DFT results

BaCaCdBi$_{2}$ (Cmc2$_{1}$, no. 36) | r2SCAN+rVV10 | formation enthalpy -0.93 eV per atom
C14H12N2Se4 (P-1) | rVV10 | formation enthalpy 0.02 eV per atom
Be$_{2}$Zn$_{3}$S$_{4}$Te (R3m, no. 160) | r2SCAN | formation enthalpy -0.89 eV per atom
Sr$_{3}$Rh$_{8}$B$_{6}$ (Fmmm, no. 69) | r2SCAN | formation enthalpy -0.63 eV per atom
Tl$_{3}$Mg$_{2}$F$_{7}$ (I4/mmm, no. 139) | r2SCAN | formation enthalpy -2.88 eV per atom
monazite-type strontium chromate | revTPSS | formation enthalpy -2.36 eV per atom; vs experimental value: formation enthalpy = -1435 kJ/mol (monoclinic)
Nb$_{2}$MnNi$_{9}$ (P4/mmm, no. 123) | r2SCAN | formation enthalpy -0.22 eV per atom
Lu2RhIr (Fm-3m) | LDA | formation enthalpy -0.95 eV per atom